Computed values

r2SCAN run on Ag2As2O7 in C2/m finished: elastic constant C46 = 14.9 GPa